Computed values

With r²SCAN, we obtain for IrZnGa2 (Cmcm) an E above hull of 96 meV/atom, a cohesive energy of 3.91 eV per atom, an electronic density of states at the Fermi level N(E_F) of 0.35 per eV per atom, a band-structure Sommerfeld coefficient γ_band of 3.28 mJ/(mol K²), a density of 10.91 g/cm^3 and a ΔE_f with SOC of -0.326 eV per atom.